r²SCAN+U run on UGaRbCl6 (P-31c) finished: energy above the hull (EAH) = 121 meV atom⁻¹, crystallographic density D_x = 3.11 g/cm^3
r²SCAN+rVV10 run on NpCaBa2S6 (P21/c) finished: energy above the hull (EAH) = 84 meV atom⁻¹, E_coh = 5.01 eV atom⁻¹, crystallographic density D_x = 4.57 g/cm^3, formation enthalpy with spin-orbit coupling = -2.023 eV atom⁻¹
r²SCAN+U run on MoVNbO6 (C2/c) finished: energy above the hull (EAH) = 69 meV atom⁻¹, crystallographic density D_x = 5.60 g/cm^3
r²SCAN run on Al2Ir2Fe2ZrHf (P-4m2) finished: energy above the hull (EAH) = 87 meV atom⁻¹, E_coh = 6.03 eV atom⁻¹, crystallographic density D_x = 11.62 g/cm^3, formation enthalpy with spin-orbit coupling = -0.677 eV atom⁻¹
r²SCAN run on B2CS (I-42d) finished: energy above the hull (EAH) = 75 meV atom⁻¹, E_coh = 5.96 eV atom⁻¹, crystallographic density D_x = 3.09 g/cm^3
r²SCAN+rVV10 run on NiFrPS4 (I4/mcm) finished: energy above the hull (EAH) = 55 meV atom⁻¹, crystallographic density D_x = 3.35 g/cm^3, formation enthalpy with spin-orbit coupling = -0.708 eV atom⁻¹
r²SCAN+U run on CoLiF4 (P21/c) finished: energy above the hull (EAH) = 0.0 meV atom⁻¹, crystallographic density D_x = 3.68 g/cm^3
r²SCAN+U+rVV10 run on MnCuNaCl5 (C2/c) finished: energy above the hull (EAH) = 149 meV atom⁻¹, crystallographic density D_x = 2.66 g/cm^3
r²SCAN+rVV10 run on Mg3Ag2Br8 (C2/m) finished: energy above the hull (EAH) = 35 meV atom⁻¹, E_coh = 3.10 eV atom⁻¹, crystallographic density D_x = 4.47 g/cm^3
r²SCAN run on clinopyroxene CaZnGe2O6 (C2/c) finished: energy above the hull (EAH) = 10 meV atom⁻¹, E_coh = 4.99 eV atom⁻¹, crystallographic density D_x = 4.82 g/cm^3
r²SCAN+rVV10 run on C22H16O2 (Pc) finished: energy above the hull (EAH) = 179 meV atom⁻¹, E_coh = 5.39 eV atom⁻¹, crystallographic density D_x = 1.38 g/cm^3
r²SCAN+U run on V4Si4O13 (P-1) finished: energy above the hull (EAH) = 78 meV atom⁻¹, crystallographic density D_x = 3.68 g/cm^3
r²SCAN+rVV10 run on La4N2TeSe2 (C2/m) finished: energy above the hull (EAH) = 102 meV atom⁻¹, E_coh = 5.80 eV atom⁻¹, crystallographic density D_x = 5.66 g/cm^3, formation enthalpy with spin-orbit coupling = -1.978 eV atom⁻¹
r²SCAN+U run on Mn3MgCu2O8 (P4332) finished: energy above the hull (EAH) = 1 meV atom⁻¹, crystallographic density D_x = 5.16 g/cm^3
r²SCAN run on MgBF5 (C2/c) finished: energy above the hull (EAH) = 16 meV atom⁻¹, E_coh = 5.15 eV atom⁻¹, crystallographic density D_x = 2.66 g/cm^3
r²SCAN+U run on Rb2CuClF3 (Aea2) finished: energy above the hull (EAH) = 38 meV atom⁻¹, crystallographic density D_x = 3.76 g/cm^3